Calculated properties

Within r²SCAN, In2ZnCu2S5 (No. 8) is found to have a conventional cell volume of 417.8 Å³ and a number of atoms in the cell of 20.

SnMg2GeN4 (No. 7) was studied in PET-OMat-S+D3(BJ) (machine-learned potential), where its conventional cell volume equals 206.4 Å³ and its number of formula units Z equals 2.

Within GGA-PBEsol, InN (F-43m) is found to have a conventional cell volume (8 atoms) of 124.2 Å³.

ZrSiC2 (No. 156) was studied in r²SCAN, where its conventional cell volume equals 159.9 Å³ and its number of formula units Z equals 3.

Within r²SCAN, Sc5O2 (No. 15) is found to have a conventional cell volume of 467.9 Å³ and a number of formula units Z of 4.

TiPdSi2 (Pmn21) was studied in GGA-PBE, where its conventional cell volume equals 116.7 Å³, its number of atoms in the cell equals 8 and its volume per atom equals 14.59 Å³.

AgSi2Bi3 (No. 9) was studied in PET-OMAD-S (machine-learned potential), where its conventional cell volume (24 atoms) equals 749.1 Å³.

Within PET-OMat-S (machine-learned potential), spinel Cr2ZnSe4 is found to have a conventional cell volume (Z = 8) of 1189 Å³ and a volume per atom of 21.23 Å³.

Within r²SCAN, ceria (CeO2) (Fm-3m) is found to have a conventional cell volume of 160.8 Å³ and a number of formula units Z of 4.

Within GGA-PBE, RuZrSi (No. 189) is found to have a conventional cell volume (9 atoms) of 144.4 Å³.

Sn2AlAgBa (No. 5) was studied in SevenNet-l3i5 (machine-learned potential), where its conventional cell volume (Z = 2) equals 276.4 Å³.

RbLuSe2O8 (No. 147) was studied in r²SCAN, where its conventional cell volume (12 atoms) equals 208.4 Å³.

SrMgAg2Zn2 (P-3m1) was studied in HSE, where its conventional cell volume equals 134.5 Å³, its number of formula units Z equals 1 and its volume per atom equals 22.42 Å³.

TaKS2 (No. 194) was studied in r²SCAN, where its conventional cell volume (Z = 2) equals 159.2 Å³.

Within r²SCAN, SnCaF6 (No. 148) is found to have a conventional cell volume (hexagonal axes, Z = 3) of 410.6 Å³ and a volume per atom of 17.11 Å³.

Ru5Nb3WTi (No. 6) was studied in r²SCAN, where its conventional cell volume (10 atoms) equals 153.4 Å³.

Within PET-OMAD-S+D3(BJ) (machine-learned potential), InSbSeTe2 (No. 11) is found to have a conventional cell volume of 272.8 Å³ and a number of formula units Z of 2.

Within PET-OMat-S (machine-learned potential), ZrTi3Si4 (Pmmm) is found to have a conventional cell volume of 124.3 Å³, a number of formula units Z of 1 and a volume per atom of 15.54 Å³.

ZnBaOTe (No. 156) was studied in r²SCAN, where its conventional cell volume equals 102.8 Å³ and its number of atoms in the cell equals 4.

Within r²SCAN, SrErCd4 (P6/mmm) is found to have a conventional cell volume (6 atoms) of 161.2 Å³.

Within r²SCAN, Zr4AlN3 (No. 194) is found to have a conventional cell volume of 227.5 Å³ and a number of formula units Z of 2.

In2S2Se (No. 15) was studied in r²SCAN, where its conventional cell volume (20 atoms) equals 468.6 Å³ and its volume per atom equals 23.43 Å³.

Au2IrBa5 (No. 15) was studied in r²SCAN, where its conventional cell volume equals 1264 Å³ and its number of formula units Z equals 4.

Au5Ni2La4 (No. 10) was studied in r²SCAN, where its conventional cell volume equals 259.9 Å³ and its number of atoms in the cell equals 11.

Cd4S2SeTe (No. 25) was studied in HSE, where its conventional cell volume equals 229.1 Å³ and its number of formula units Z equals 1.

VHf2Se6 (No. 148) was studied in rev-vdW-DF2, where its conventional cell volume (hexagonal axes) equals 623.0 Å³ and its number of formula units Z equals 3.

Nb5Zr3Si8 (No. 6) was studied in PET-MAD-S 1.6 (machine-learned potential), where its conventional cell volume (16 atoms) equals 256.8 Å³.

PdSr2O3 (No. 71) was studied in r²SCAN, where its conventional cell volume equals 181.8 Å³, its number of atoms in the cell equals 12 and its volume per atom equals 15.15 Å³.

SiSn (No. 8) was studied in r²SCAN, where its conventional cell volume equals 536.1 Å³, its number of formula units Z equals 10 and its volume per atom equals 26.81 Å³.

Pt3TeSSe4 (No. 156) was studied in rev-vdW-DF2, where its conventional cell volume equals 187.5 Å³ and its number of formula units Z equals 1.

In3BN4 (No. 215) was studied in GGA-PBEsol, where its conventional cell volume (Z = 1) equals 99.14 Å³ and its volume per atom equals 12.39 Å³.

Within GGA-PBEsol, Mg2BaSe3 (No. 36) is found to have a conventional cell volume of 742.3 Å³ and a number of formula units Z of 4.